Calculated properties

Q: What does r2SCAN give for orthorhombic Li-Au-Sn compound Li5Au6Sn (Immm, no. 71)?
A: The partial DOS of Au 5d states at EF per eV and Au atom is 0.049, the partial DOS of Sn 5s states at EF per eV and Sn atom is 0.074 and the partial DOS of Sn 5p states at EF per eV and Sn atom is 0.49.

Q: What does r2SCAN give for SrIrPdGe2 (P4/nmm)?
A: The partial DOS of Sr 4d states at EF per eV and Sr atom is 0.47, the partial DOS of Ir 5d states at EF per eV and Ir atom is 0.58, the partial DOS of Pd 4d states at EF per eV and Pd atom is 0.34, the partial DOS of Ge 4s states at EF per eV and Ge atom is 0.059 and the partial DOS of Ge 4p states at EF per eV and Ge atom is 0.49.

Q: What does r2SCAN give for monoclinic Mo-Co-Ir compound Mo2Co3Ir3 (Pm, no. 6)?
A: The partial DOS of Mo 4d states at EF per eV and Mo atom is 0.47, the partial DOS of Co 3d states at EF per eV and Co atom is 0.55 and the partial DOS of Ir 5d states at EF per eV and Ir atom is 0.41.

Q: What does r2SCAN give for monoclinic La-Pd-Ag compound La3Pd4Ag2 (C2/m, no. 12)?
A: The partial DOS of La 5d states at EF per eV and La atom is 0.65, the partial DOS of La 4f states at EF per eV and La atom is 0.063, the partial DOS of Pd 4d states at EF per eV and Pd atom is 0.12 and the partial DOS of Ag 4d states at EF per eV and Ag atom is 0.034.

Task: estimate the r2SCAN result for monoclinic Ba-Mg-Au compound BaMg6Au3 (P21/m, no. 11).
Answer: partial DOS of Ba 5d states at EF per eV and Ba atom 0.92 and partial DOS of Au 5d states at EF per eV and Au atom 0.044

Q: What does r2SCAN give for tetragonal Hf-Rh compound Hf5Rh3 (P4/mmm, no. 123)?
A: The partial DOS of Hf 5d states at EF per eV and Hf atom is 0.54 and the partial DOS of Rh 4d states at EF per eV and Rh atom is 0.56.

Q: What does r2SCAN give for monoclinic Pt-Cu-Al compound Pt8Cu2Al (C2/m, no. 12)?
A: The partial DOS of Pt 5d states at EF per eV and Pt atom is 0.77, the partial DOS of Cu 3d states at EF per eV and Cu atom is 0.23 and the partial DOS of Al 3p states at EF per eV and Al atom is 0.15.

Q: What does r2SCAN give for Hf4Ti2C3P3 (C2/c)?
A: The partial DOS of Hf 5d states at EF per eV and Hf atom is 0.58, the partial DOS of Ti 3d states at EF per eV and Ti atom is 1.06, the partial DOS of C 2p states at EF per eV and C atom is 0.096 and the partial DOS of P 3p states at EF per eV and P atom is 0.18.